First-principles data

ZrTaNb₂N₄ in P-6m2, hexagonal / DFT (PBEsol) / unit cell volume: 85.79 Å³ / number of formula units Z: 1
hafnium vanadate in Pa-3, cubic / r²SCAN+U / unit cell volume: 699.2 Å³ / number of atoms in the cell: 40 / volume per atom: 17.48 Å³
SrSc₂Si₂ in P4mm, tetragonal / DFT (PBE) / unit cell volume (5 atoms): 159.0 Å³
HfMoO₂(PO₄)₂ in P4/n, tetragonal / r2SCAN meta-GGA / unit cell volume (28 atoms): 335.4 Å³ / volume per atom: 11.98 Å³
MoBC in P-6m2, hexagonal / DFT (PBEsol) / unit cell volume: 25.26 Å³ / number of atoms in the cell: 3
LaNbB₄ in P6/mmm, hexagonal / r2SCAN meta-GGA / unit cell volume (6 atoms): 67.38 Å³
ScTaSb₂Cl₂ in P2/m, monoclinic / PBE+D3(BJ) / unit cell volume: 137.8 Å³ / number of atoms in the cell: 6
lanthanum orthotellurate in R-3, rhombohedral / MACE-MPA-0 (machine-learned potential) / unit cell volume (hexagonal axes): 405.9 Å³ / number of formula units Z: 3 / volume per atom: 15.03 Å³
YInS₂ in R-3m, rhombohedral / r2SCAN meta-GGA / unit cell volume (hexagonal axes, Z = 3): 309.0 Å³ / volume per atom: 25.75 Å³
NiSc₂Se₅ in C2/m, monoclinic / r²SCAN+rVV10 / unit cell volume: 376.0 Å³ / number of formula units Z: 2
Ti2NbAu in Fm-3m / r2SCAN meta-GGA / unit cell volume: 264.6 Å³ / number of atoms in the cell: 16 / volume per atom: 16.54 Å³
Co2PtNiP2 in P-62m / DFT (PBE) / unit cell volume (Z = 3): 216.0 Å³